DFT results

Compound; Symmetry; System; Theory; Result; experimental value
silicon (Si); -; substitutional Pd impurity; HSE06; "trap level Et − Ev (+/2+) 0.05 eV; trap depth Ec − Et (+/2+) 1.09 eV; trap level Et − Ev (0/+) 0.36 eV; trap depth Ec − Et (0/+) 0.79 eV; trap level Et − Ev (−/0) 0.85 eV; trap depth Ec − Et (−/0) 0.29 eV"; Si (Fd-3m): defect level above the valence band 0.12 eV (single crystal, for Pd, double donor, substitutional, DLTS), defect level above the valence band 0.14 eV (single crystal, for Pd, double donor, substitutional), defect level above the valence band 0.31 eV (single crystal, for Pd, donor, substitutional, DLTS), defect level above the valence band 0.32 eV (for Pd, donor, atomic configuration uncertain, Hall effect or DLTS), defect level above the valence band 0.34 eV (for Pd, acceptor, deep level), defect level below the conduction band 0.21 eV (single crystal, for Pd, acceptor, substitutional, mean of several groups, DLTS)
LaAgO2; R-3m; -; r²SCAN; "ab-plane effective electron mass 0.98 m₀; electron effective mass along c 0.63 m₀"; -